DFT results

Q: What does r2SCAN meta-GGA give for Ga$_2$SeS$_2$ (space group Imm2) (evaluated at temperature T = 600 K)?
A: The median group velocity of heat-carrying phonons along the direction of highest thermal conductivity is 1.9 km/s and the τ$_{median}$ of heat carriers along the axis of largest κ is 6.9 ps.

Q: What does r²SCAN+U give for barium nickel vanadate (BaNi$_2$V$_2$O$_8$) (space group R$\bar{3}$) (evaluated at temperature T = 600 K)?
A: The median v$_g$ of heat-carrying phonons along the direction of lowest κ is 1.9 km/s and the median phonon lifetime (heat-carrying modes, minimum-κ direction) is 4.8 ps.

Task: estimate the r2SCAN meta-GGA result for Li$_2$CdSiO$_4$ (space group Pmn2$_1$) (evaluated at temperature T = 300 K).
Answer: median v$_g$ of heat-carrying phonons along the direction of lowest κ 1.8 km/s and median phonon lifetime (heat-carrying modes, minimum-κ direction) 22 ps

Task: estimate the r²SCAN+U result for InWO$_4$ (space group Cmmm) (evaluated at temperature T = 600 K).
Answer: median group velocity of heat-carrying phonons along the direction of highest thermal conductivity 3.0 km/s and τ$_{median}$ of heat carriers along the axis of largest κ 5.4 ps

Task: estimate the r2SCAN meta-GGA result for βII-lithium orthovanadate (evaluated at temperature T = 600 K).
Answer: median v$_g$ of heat-carrying phonons 3.5 km/s

Task: estimate the r²SCAN+rVV10 result for Pb2CdO2Br2 (space group C2/m) (at 300 K).
Answer: median group velocity of heat-carrying phonons along the direction of highest thermal conductivity 1.2 km/s and τ$_{median}$ of heat carriers along the axis of largest κ 10 ps

Q: What does r²SCAN+U give for layered lithium cobalt oxide (space group R$\bar{3}$m) (evaluated at temperature T = 600 K)?
A: The median v$_g$ of heat-carrying phonons along the direction of lowest κ is 3.2 km/s and the median phonon lifetime (heat-carrying modes, minimum-κ direction) is 4.4 ps.

Q: What does r2SCAN meta-GGA give for VPd$_2$ (space group Immm) (evaluated at temperature T = 300 K)?
A: The median v$_g$ of heat-carrying phonons along the direction of lowest κ is 2.0 km/s and the median phonon lifetime (heat-carrying modes, minimum-κ direction) is 7.8 ps.

Task: estimate the r2SCAN meta-GGA result for RbLuO$_2$ (space group R$\bar{3}$m) (evaluated at temperature T = 600 K).
Answer: median group velocity of heat-carrying phonons along the direction of highest thermal conductivity 1.9 km/s and τ$_{median}$ of heat carriers along the axis of largest κ 3.6 ps

Q: What does r²SCAN+U+rVV10 give for InCrF$_4$ (space group C2/m) (evaluated at temperature T = 300 K)?
A: The median v$_g$ of heat-carrying phonons along the direction of lowest κ is 0.95 km/s and the median phonon lifetime (heat-carrying modes, minimum-κ direction) is 4.2 ps.

Task: estimate the r2SCAN meta-GGA result for AgCrTeO$_6$ (space group Cc) (evaluated at temperature T = 300 K).
Answer: median group velocity of heat-carrying phonons along the direction of highest thermal conductivity 2.1 km/s and τ$_{median}$ of heat carriers along the axis of largest κ 9.7 ps

Q: What does r²SCAN+rVV10 give for CrPSe3S (space group C2/m) (at 600 K)?
A: The median group velocity of heat-carrying phonons along the direction of highest thermal conductivity is 1.9 km/s and the τ$_{median}$ of heat carriers along the axis of largest κ is 12 ps.